Calculated properties

With r2SCAN, we obtain for ScCuO2 (space group C2/m) a unit cell volume (Z = 2) of 102.6 Å³ and a volume per atom of 12.83 Å³.
With PET-OMAD-S (machine-learned potential), we obtain for Na2AuInP2 (space group P-4m2) a unit cell volume of 126.2 Å³ and a number of atoms in the cell of 6.
With PBE, we obtain for orthorhombic NbScB<sub>4</sub> (space group Pmmm) a unit cell volume (6 atoms) of 56.74 Å³.
With Stillinger-Weber (force field), we obtain for rhombohedral CdHgSTe (space group R3m) a cell volume (hexagonal axes) of 349.3 Å³ and a number of atoms in the cell of 12.